{"compound": "ordered Co3Al0.5Ga0.5", "space_group": "P4/mmm", "system": "biaxially strained by +1.5% in the (110) plane, cell otherwise fixed", "method": "rMS-RPBEl", "D(E) averaged from about 0.2 eV below to about 0.2 eV above E_F [states/eV per atom]": 0.683, "spin polarisation in the vicinity of the Fermi level [%]": -47.50, "largest atomic spin magnetic moment [μ_B]": 1.665}
{"compound": "Fe5Gd", "space_group": "P6/mmm", "method": "PBEsol+U+SOC", "D(E) averaged from about 0.4 eV below to about 0.4 eV above E_F [states/eV per atom]": 1.006, "largest atomic spin magnetic moment [μ_B]": 6.998, "largest absolute orbital contribution to an atom's magnetic moment [μ_B]": 0.043}
{"compound": "F12Fr2MgZn3", "space_group": "R-3m", "method": "r2SCAN", "magnetic moment [μ_B/atom]": 0.11}
{"compound": "KLuO2", "space_group": "P63/mmc", "method": "LDA", "bulk modulus [GPa]": 104}